Calculated properties

r2SCAN gives Sr₂ZrSnO₆ (P2₁/c) a one-dimensional rms displacement of Sr atoms at 0 K of 0.041 Å, a one-dimensional rms displacement of Zr atoms at 0 K of 0.031 Å, a one-dimensional rms displacement of Sn atoms at 0 K of 0.028 Å and a one-dimensional rms displacement of O atoms at 0 K of 0.059 Å.
r²SCAN+rVV10 gives Pb2O3 (R-3) a one-dimensional rms displacement of Pb atoms at 0 K of 0.033 Å and a one-dimensional rms displacement of O atoms at 0 K of 0.063 Å.
r2SCAN predicts that ZrCoP (Pnma) has a one-dimensional rms displacement of Zr atoms at 0 K of 0.032 Å, a one-dimensional rms displacement of Co atoms at 0 K of 0.039 Å and a one-dimensional rms displacement of P atoms at 0 K of 0.043 Å.
r2SCAN gives AlH3 (Cmcm) a one-dimensional rms displacement of Al atoms at 0 K of 0.052 Å and a one-dimensional rms displacement of H atoms at 0 K of 0.138 Å.
r2SCAN gives PdSnF₆ (R3̄) a one-dimensional rms displacement of Pd atoms at 0 K of 0.038 Å, a one-dimensional rms displacement of Sn atoms at 0 K of 0.035 Å and a one-dimensional rms displacement of F atoms at 0 K of 0.066 Å.
r²SCAN+rVV10 gives Ba₅CaTe₆ (C2/m) a one-dimensional rms displacement of Ba atoms at 0 K of 0.042 Å, a one-dimensional rms displacement of Ca atoms at 0 K of 0.060 Å and a one-dimensional rms displacement of Te atoms at 0 K of 0.043 Å.
r2SCAN gives CePtIn (P6̄2m) a one-dimensional rms displacement of Ce atoms at 0 K of 0.036 Å, a one-dimensional rms displacement of Pt atoms at 0 K of 0.035 Å and a one-dimensional rms displacement of In atoms at 0 K of 0.038 Å.
r2SCAN predicts that CaAgVO₄ (Pnma) has a one-dimensional rms displacement of Ag atoms at 0 K of 0.053 Å, a one-dimensional rms displacement of Ca atoms at 0 K of 0.050 Å, a one-dimensional rms displacement of V atoms at 0 K of 0.039 Å and a one-dimensional rms displacement of O atoms at 0 K of 0.064 Å.
r²SCAN+rVV10 gives BaTeSe (Cc) a one-dimensional rms displacement of Ba atoms at 0 K of 0.044 Å, a one-dimensional rms displacement of Te atoms at 0 K of 0.045 Å and a one-dimensional rms displacement of Se atoms at 0 K of 0.053 Å.
r2SCAN gives KNaLaTaO₅ (P4/nmm) a one-dimensional rms displacement of K atoms at 0 K of 0.070 Å, a one-dimensional rms displacement of Na atoms at 0 K of 0.059 Å, a one-dimensional rms displacement of La atoms at 0 K of 0.033 Å, a one-dimensional rms displacement of Ta atoms at 0 K of 0.029 Å and a one-dimensional rms displacement of O atoms at 0 K of 0.060 Å.
r²SCAN+U predicts that LuMoO₄ (C2/c) has a one-dimensional rms displacement of Lu atoms at 0 K of 0.030 Å, a one-dimensional rms displacement of Mo atoms at 0 K of 0.031 Å and a one-dimensional rms displacement of O atoms at 0 K of 0.054 Å.
r2SCAN predicts that V3GaN (Cmcm) has a one-dimensional rms displacement of V atoms at 0 K of 0.040 Å, a one-dimensional rms displacement of Ga atoms at 0 K of 0.038 Å and a one-dimensional rms displacement of N atoms at 0 K of 0.050 Å.
r2SCAN gives Sb₂O₅ (C2/c) a one-dimensional rms displacement of Sb atoms at 0 K of 0.029 Å and a one-dimensional rms displacement of O atoms at 0 K of 0.054 Å.
r²SCAN+U gives Ag₂NiF₄ (Pbam) a one-dimensional rms displacement of Ag atoms at 0 K of 0.047 Å, a one-dimensional rms displacement of Ni atoms at 0 K of 0.042 Å and a one-dimensional rms displacement of F atoms at 0 K of 0.065 Å.
r2SCAN gives AgRuF₆ (P3̄1c) a one-dimensional rms displacement of Ag atoms at 0 K of 0.055 Å, a one-dimensional rms displacement of Ru atoms at 0 K of 0.045 Å and a one-dimensional rms displacement of F atoms at 0 K of 0.077 Å.
r²SCAN+rVV10 predicts that C₈H₈Br₂ (P2₁/c) has a one-dimensional rms displacement of C atoms at 0 K of 0.067 Å, a one-dimensional rms displacement of H atoms at 0 K of 0.153 Å and a one-dimensional rms displacement of Br atoms at 0 K of 0.058 Å.